{"formula": "BaHf₄S₈", "sg": "R3̄m", "case": "Arᵢ×, 26-atom cell, chemical potentials of the pure elements", "xc": "HSE", "remark": "doubtful: it includes the strain energy of another functional's geometry", "defect formation enthalpy ΔH_f [eV]": 0.6}